[DFT-r2SCAN] Bi₂ScO₄F [No. 12], at the lattice parameters of Bi₂TlO₄F: mean nearest-neighbour distance = 2.284 Å, mean Sc-site bond distance (CN = 6) = 2.213 Å
[DFT-PBEsol] ZnSn₄Se₅ [No. 79], at the lattice parameters of CdSn₄Se₅: mean nearest-neighbour distance = 2.726 Å, mean Zn-site bond distance (CN = 6) = 2.786 Å
[DFT-r2SCAN] SrAs [P-6m2], (11-20) surface, 7.2 Å film: mean nearest-neighbour distance = 2.808 Å, distance between the top and bottom atomic planes of the slab = 4.750 Å, minimum interatomic distance = 2.499 Å
[DFT-r2SCAN] PdAg₂GaF₆(110) slab [No. 2], thickness t = 12.9 Å: mean nearest-neighbour distance = 2.000 Å, distance between the top and bottom atomic planes of the slab = 12.59 Å, minimum interatomic distance = 1.820 Å
[DFT-r2SCAN] Lu₂SSe₂ [No. 71], +2% [001] uniaxial strain, lateral dimensions fixed: mean nearest-neighbour distance = 2.748 Å, shortest Lu–neighbor distance in the first coordination shell = 2.720 Å, maximum distance from Lu to its first-shell neighbors = 2.802 Å
[HSE06+D3] TeAsBr [No. 156], at the lattice parameters of TeAsI: mean nearest-neighbour distance = 2.817 Å, mean Br-site bond distance (CN = 3) = 2.880 Å
[r2SCAN+rVV10] MgGeSe₂ [No. 186], at the lattice parameters of MgGeS₂: mean nearest-neighbour distance = 2.502 Å, average distance from the Se site to its first coordination shell = 2.525 Å
[DFT-r2SCAN] LaNbO4 [I41/a], +3% uniaxial strain along [001], other dimensions held: mean nearest-neighbour distance = 1.976 Å, shortest O–neighbor distance in the first coordination shell = 1.869 Å, maximum distance from O to its first-shell neighbors = 1.869 Å